With r2SCAN with HSE06 band edges, we obtain for the O_{i} defect in Hf3GeO8 [I-42m] a zero phonon line (electron capture at charge 0) of 3.59 eV and a classical barrier to nonradiative capture (electron capture at charge 0) of 0.00 eV. Calculations on NpZn3P3 [P63/mmc] with HSE06 hybrid DFT yield a calculated band gap of 0.0 eV. With r2SCAN meta-GGA, we obtain for ZrScGe2 [Amm2] an energy of formation of -0.9 eV/atom. Calculations on the 99Ru Mössbauer spectrum of ScNiRuP2 [I-4m2] with r2SCAN meta-GGA yield an isomer shift against Ru metal (Ru) of -0.42 mm/s, a quadrupole coupling (Ru) of -0.03 mm/s, a field gradient Vzz (Ru) of -0.44 ×10²¹ V/m² and a field gradient's asymmetry (Ru) of 0.00. Calculations on iridium tribromide (IrBr3) [C2/m] with r2SCAN+rVV10 and r2SCAN yield an electron Frohlich coupling of 0.348, an electron polaron binding of 7.0 meV, an electron polaron mass of 1.1 m_e, a hole Frohlich coupling of 0.395, a hole polaron binding of 7.7 meV and a hole polaron mass of 1.4 m_e. Calculations on the P_{S} defect (site 4 of 6) in ScSb3S6 [P21/m] (substitution level 1/24) with optB88-vdW (remark: doubtful: it includes the strain energy of another functional's geometry) yield a substitution energy of 2.2 eV. With r2SCAN meta-GGA, we obtain for AlZnDy [P63/mmc] a wavelength (dip in reflectance) of 480 nm and a reflectance (dip in reflectance) of 30 %. With r2SCAN meta-GGA, we obtain for TaPdAcO6 [P-31c] an energy above hull of 25 meV/atom, a cohesive energy of 6.10 eV/atom, a density of 7.82 g/cm³ and a formation energy with spin-orbit coupling of -2.479 eV/atom. Calculations on Ba2VB2O6 [C2/m] with r2SCAN+U and HSE06 yield an electronic permittivity of 3.40, an ionic permittivity of 7.05, a refractive index of 1.84, a birefringence of 0.124, a reflectance below the gap of 0.088 and an electronic polarisability of 14.9 Å³ per formula unit. With r2SCAN+rVV10, we obtain for C13H9N5O2 [P-1] an elastic constant (C24) of 2.4 GPa, an elastic constant (C25) of -0.2 GPa, an elastic constant (C26) of -0.2 GPa, an elastic constant (C34) of -7.8 GPa, an elastic constant (C35) of -8.3 GPa and an elastic constant (C36) of 1.5 GPa. With r2SCAN meta-GGA, we obtain for Mo3P [I-42m] an electrons per atom (filled shells, Mo 4d) of 5.3, a band centre from the Fermi level (filled shells, Mo 4d) of -2.96 eV, an electrons per atom (filled shells, P 3p) of 3.4 and a band centre from the Fermi level (filled shells, P 3p) of -5.67 eV. With r2SCAN with spin–orbit coupling, we obtain for holes in Sr8Cu3In4N5 [Immm] (remark: The undoped crystal's own electrons and holes change the coefficient by 10 μV/K or more up to 10²⁰ per cm³ at 300 K, up to 10²⁰ at 600 K and up to 10²¹ at 900 K, and the second set's often at heavier doping and lower temperature too. Those values, of which some even have their sign reversed, hang on the overlap, and on giving electrons and holes the same relaxation time. r2SCAN can close a real gap) a highest power factor over relaxation time (300 K) of 5.6 ×10¹⁰ W/(m K² s), a highest power factor over relaxation time (600 K) of 7.1 ×10¹⁰ W/(m K² s) and a highest power factor over relaxation time (900 K) of 6.8 ×10¹⁰ W/(m K² s). Calculations on Bi8Pt4PdNi3 [P-3m1] with SOGGA yield a density of states within about 0.4 eV of the Fermi level of 0.552 states/eV per atom. Calculations on Ti4CdCaO8 [Amm2] with r2SCAN+D3(BJ) yield a volume of 11 Å³/atom. Calculations on calcium wolframate (CaWO4) [P2/c] with r2SCAN meta-GGA yield an electron Frohlich coupling of 5.15, an electron polaron binding of 326 meV, a hole Frohlich coupling of 5.62 and a mean longitudinal polar phonon of 59 meV. Calculations on Sr2GaNbO6 [I4/m] with r2SCAN meta-GGA yield a mean on site force constant (Sr) of 102 N/m, a mean on site force constant (Ga) of 261 N/m, a mean on site force constant (Nb) of 503 N/m and a mean on site force constant (O) of 193 N/m.